DFT results

According to DFT-LDA, WPtPbO6 (#149) has a lowest optical phonon at the zone centre (negative if imaginary) of 61.88 cm⁻¹, a mean electronic relative permittivity of 7.061 and a long-wavelength refractive index (mean over directions) of 2.657.
According to DFT (PBEsol), AlZn3Mg2 (#166) has a lowest optical phonon at the zone centre (negative if imaginary) of 70.78 cm⁻¹.
At the DFT (PBEsol) level, WSi5C6 (#156) shows a lowest optical phonon at the zone centre (negative if imaginary) of 73.39 cm⁻¹.
According to SevenNet-0 (machine-learned potential), SnHfSr2O6 (#87) has a lowest optical phonon at the zone centre (negative if imaginary) of -79.92 cm⁻¹.
According to hybrid DFT (HSE06), wurtzite CdTe (+3% equibiaxial strain in (11-20)) has a lowest optical phonon at the zone centre (negative if imaginary) of 32.91 cm⁻¹.
According to hybrid DFT (HSE06), HgNa2Rb2As2 (#166) (constrained to the K2Na2HgAs2 lattice) has a lowest optical phonon at the zone centre (negative if imaginary) of 25.19 cm⁻¹.
At the r²SCAN+D3(BJ) level, InScS3 (#11) (+0.75% uniaxial strain parallel to [010]) shows a lowest optical phonon at the zone centre (negative if imaginary) of 27.96 cm⁻¹.
According to DFT (PBEsol), BeBa2N2 (#139) has a lowest optical phonon at the zone centre (negative if imaginary) of 66.23 cm⁻¹.
According to SevenNet-0 (machine-learned potential), CuGe4 (P3121) has a lowest optical phonon at the zone centre (negative if imaginary) of 36.81 cm⁻¹.
At the DFT (r2SCAN) level, Pt3Si2 (R-3m) (on the lattice of Co3Si2) shows a lowest optical phonon at the zone centre (negative if imaginary) of -159.9 cm⁻¹.
According to DFT (r2SCAN), Cu2HfP2 (P-3m1) has a lowest optical phonon at the zone centre (negative if imaginary) of 109.5 cm⁻¹.
According to DFT (r2SCAN), BaCF (#12) (-1.2% equibiaxial strain in (001)) has a lowest optical phonon at the zone centre (negative if imaginary) of 56.66 cm⁻¹, a mean electronic relative permittivity of 2.810 and a long-wavelength refractive index (mean over directions) of 1.676.
At the vdW-DF3-opt1 level, rocksaline MoMgN2 (+1.5% equibiaxial strain in (10-10)) shows a lowest optical phonon at the zone centre (negative if imaginary) of 113.3 cm⁻¹.
According to DFT (PBEsol), SnAg2LaGe (#107) has a lowest optical phonon at the zone centre (negative if imaginary) of 40.60 cm⁻¹, a resistivity from phonons at 300 K (in the basal plane) of 17.98 μΩ cm, a resistivity from phonons at 300 K (along c) of 23.32 μΩ cm, an electron-phonon coupling constant λ of 0.268 and an electrons' mean free path at 300 K of 13.15 nm.
At the DFT (PBEsol) level, AlRh2La2Si (#99) shows a lowest optical phonon at the zone centre (negative if imaginary) of 90.78 cm⁻¹.
According to rVV10, LiCuHfBr6 (R3) has a lowest optical phonon at the zone centre (negative if imaginary) of 48.10 cm⁻¹.